Ca3W2N6 (I4/mmm) by PET-OMat-S (machine-learned potential) => unit cell volume (Z = 2) 302.6 Å³
K3BiTe4 (I-43m) by DFT-PBEsol => unit-cell volume 587.4 Å³, number of atoms in the cell 16, volume per atom 36.71 Å³
ThAgSi (P-6m2) by DFT (r2SCAN) => volume of the unit cell 67.35 Å³, number of atoms in the cell 3, volume per atom 22.45 Å³
CaZn2WO6 (R3) by DFT (r2SCAN) => unit-cell volume (hexagonal axes, Z = 3) 356.3 Å³, volume per atom 11.88 Å³
rock-salt lead monoselenide by DFT (LDA) => cell volume 220.0 Å³, number of formula units Z 4
HfSiC2 (P6_3mc) by PET-MAD-S 1.6 (machine-learned potential) => cell volume (8 atoms) 104.9 Å³
SrCd3Ga2 (P6/mmm) by DFT-PBEsol => unit cell volume 138.2 Å³, number of atoms in the cell 6
Ti2SnO6 (P4_2/mnm) by DFT (r2SCAN) => volume of the conventional unit cell 197.3 Å³, number of formula units Z 2
SrCaAuAg (F-43m) by MACE-MPA-0 (machine-learned potential) => unit cell volume (16 atoms) 437.4 Å³
RbLiMgSe2 (I-4m2) by DFT (LDA) => cell volume (Z = 2) 242.4 Å³
KPd3O6 (C2/m) by HSE06+D3 => volume of the conventional unit cell (20 atoms) 299.0 Å³
HfTiMoPd (P4mm) by PET-OMAD-S (machine-learned potential) => unit-cell volume 66.04 Å³, number of atoms in the cell 4
BiSbSe4 (Cm) by r²SCAN+rVV10 => unit cell volume 663.8 Å³, number of atoms in the cell 24, volume per atom 27.66 Å³
Ti3GaN4 (P3m1) by GFN1-xTB (tight binding) => cell volume 83.88 Å³, number of formula units Z 1
beta-NaFeO2-type lithium gallium disulfide by rVV10 => cell volume 325.9 Å³, number of atoms in the cell 16
Sc2WBiO8 (Cmmm) by r²SCAN+rVV10 => volume of the unit cell 298.1 Å³, number of atoms in the cell 24, volume per atom 12.42 Å³
Ti2Pt2GeSn (R3m) by DFT-PBEsol => unit cell volume (hexagonal axes) 330.6 Å³, number of formula units Z 3
SrCe5Ni3 (R-3m) by DFT (r2SCAN) => conventional cell volume (hexagonal axes, 108 atoms) 2634 Å³, volume per atom 24.39 Å³
Y4Ge2C (Cmce) by DFT (r2SCAN) => cell volume V (Z = 4) 668.9 Å³
RhAuCd4 (P4/mmm) by r²SCAN-L => unit cell volume 136.1 Å³, number of atoms in the cell 6
BaTeSeS (Pmm2) by DFT-PBEsol => conventional cell volume (4 atoms) 115.4 Å³
Zr4TiN5 (R-3m) by SevenNet-l3i5 (machine-learned potential) => unit-cell volume (hexagonal axes, 30 atoms) 352.7 Å³, volume per atom 11.76 Å³
orthorhombic indium orthovanadate by CHGNet 0.3.0 (machine-learned potential) => cell volume (24 atoms) 345.6 Å³
ZnPbAsSb (Cc) by r²SCAN+rVV10 => unit cell volume 467.3 Å³, number of atoms in the cell 16, volume per atom 29.21 Å³